| crystal | symmetry | functional | density of electronic states at εF [per eV per atom] |
|---|---|---|---|
| Y2Pt4CuAs3 | P-4m2, No. 115 | r2SCAN | 0.48 |
| La3RuAg | P-1, No. 2 | r2SCAN | 0.76 |
| Ni8AlAs2 | Immm, No. 71 | r2SCAN | 0.48 |
| CuZn2Al | Pmmn, No. 59 | r2SCAN | 0.19 |